Computed values

1. MgGeS2 (R-3m): r2SCAN unit cell volume (hexagonal axes) 228.4 Å³, number of atoms in the cell 12, volume per atom 19.03 Å³
2. Ga2AlN3 (P63mc, #186): r2SCAN volume of the unit cell 132.7 Å³, number of atoms in the cell 12
3. G-phase MnAl12: r2SCAN unit cell volume (Z = 2) 406.5 Å³
4. NbCu4 (R-3m, #166): HSE06 cell volume V (hexagonal axes) 202.1 Å³, number of atoms in the cell 15
5. HfZrS3Se (Pm, #6): HSE06+D3 unit cell volume 142.4 Å³, number of formula units Z 1, volume per atom 23.74 Å³
6. Fe2MnNi (R-3m, #166): SevenNet-0 (machine-learned potential) conventional cell volume (hexagonal axes, 12 atoms) 131.8 Å³
7. CuMoS2 (P21/c): r2SCAN+rVV10 volume of the unit cell (80 atoms) 1308 Å³
8. Zr2Sn3S6Se4 (P3m1, #156): PET-OMat-S+D3(BJ) (machine-learned potential) volume of the conventional unit cell 351.3 Å³, number of atoms in the cell 15